According to HSE06 hybrid DFT, In2O7V2 [Fd-3m] has a unit cell volume (Z = 8) of 943.4 Å³.
According to PET-OMAD-S (machine-learned potential), AlAsIn2P2 [I-4m2] has a unit cell volume (12 atoms) of 293.5 Å³.